With r2SCAN, we obtain for Ca2Y3Sn4 (P21/c) a plasma energy ħω_p of 1.04 eV, an RMS Fermi velocity of 2.06 ×10⁵ m/s, an electrical resistivity times electron MFP of 104 ×10⁻¹⁶ Ω m², a plasma frequency along the direction where it is lowest of 0.76 eV, a largest principal plasma frequency of 1.24 eV and an electrical resistivity times electron mean free path (ρ·λ) for transport along the best axis of 77.3 ×10⁻¹⁶ Ω m².